DFT results

Ca2(O2)F2 (No. 12), at T = 300 K | r²SCAN | grain-interior phonon thermal conductivity parallel to a at 100 nm grain size: 7.7 W m-1 K-1 | b-axis κph within one 100 nm crystallite: 7.3 W m-1 K-1 | c-axis κph within one 100 nm crystallite: 6.8 W m-1 K-1
AgAuAl2Te4 (I-4), at 300 K | r2SCAN+rVV10 | grain-interior phonon thermal conductivity parallel to a at 100 nm grain size: 0.41 W m-1 K-1 | b-axis κph within one 100 nm crystallite: 0.41 W m-1 K-1 | c-axis κph within one 100 nm crystallite: 0.34 W m-1 K-1
NaVO2F2 (No. 4), at T = 300 K | r²SCAN | grain-interior phonon thermal conductivity parallel to a at 100 nm grain size: 1.8 W m-1 K-1 | b-axis κph within one 100 nm crystallite: 3.8 W m-1 K-1 | c-axis κph within one 100 nm crystallite: 1.4 W m-1 K-1
Sr4AlTaO8 (Cmmm), at 600 K | r²SCAN | grain-interior phonon thermal conductivity parallel to a at 100 nm grain size: 2.9 W m-1 K-1 | b-axis κph within one 100 nm crystallite: 2.3 W m-1 K-1 | c-axis κph within one 100 nm crystallite: 2.9 W m-1 K-1
BaAs2P (No. 12), at T = 300 K | r2SCAN+rVV10 | grain-interior phonon thermal conductivity parallel to a at 100 nm grain size: 1.6 W m-1 K-1 | b-axis κph within one 100 nm crystallite: 1.5 W m-1 K-1 | c-axis κph within one 100 nm crystallite: 1.9 W m-1 K-1
MgMnSiO4 (Pnma), at 300 K | r2SCAN+U | grain-interior phonon thermal conductivity parallel to a at 100 nm grain size: 2.6 W m-1 K-1 | b-axis κph within one 100 nm crystallite: 5.3 W m-1 K-1 | c-axis κph within one 100 nm crystallite: 5.4 W m-1 K-1
alpha-Na3AlF6, at T = 300 K | r²SCAN | grain-interior phonon thermal conductivity parallel to a at 100 nm grain size: 1.3 W m-1 K-1 | b-axis κph within one 100 nm crystallite: 1.4 W m-1 K-1 | c-axis κph within one 100 nm crystallite: 1.3 W m-1 K-1
CsAuPSeS2 (C2/m), at 600 K | r2SCAN+rVV10 | grain-interior phonon thermal conductivity parallel to a at 100 nm grain size: 0.45 W m-1 K-1 | b-axis κph within one 100 nm crystallite: 0.43 W m-1 K-1 | c-axis κph within one 100 nm crystallite: 0.83 W m-1 K-1
ScCrN2 (R-3m), at 600 K | r²SCAN | grain-interior phonon thermal conductivity parallel to a at 100 nm grain size: 14 W m-1 K-1 | b-axis κph within one 100 nm crystallite: 14 W m-1 K-1 | c-axis κph within one 100 nm crystallite: 10 W m-1 K-1
rutile CoF2, at T = 300 K | r2SCAN+U | grain-interior phonon thermal conductivity parallel to a at 100 nm grain size: 6.6 W m-1 K-1 | b-axis κph within one 100 nm crystallite: 6.6 W m-1 K-1 | c-axis κph within one 100 nm crystallite: 11 W m-1 K-1
AlOF (No. 62), at T = 300 K | r²SCAN | grain-interior phonon thermal conductivity parallel to a at 100 nm grain size: 5.2 W m-1 K-1 | b-axis κph within one 100 nm crystallite: 4.3 W m-1 K-1 | c-axis κph within one 100 nm crystallite: 4.4 W m-1 K-1
CsDyCdSe3 (No. 63), at T = 300 K | r2SCAN+rVV10 | grain-interior phonon thermal conductivity parallel to a at 100 nm grain size: 1.6 W m-1 K-1 | b-axis κph within one 100 nm crystallite: 0.49 W m-1 K-1 | c-axis κph within one 100 nm crystallite: 1.1 W m-1 K-1